monoclinic AlN2Y (space group C2/m)
functional: DFT (LDA)
polycrystalline shear wave velocity: 3.732 km/s
ΘD (elastic): 523.2 K

monoclinic GdO4Sb (space group P2/c)
functional: DFT-HSE06
polycrystalline shear wave velocity: 3.058 km/s
ΘD (elastic): 430.9 K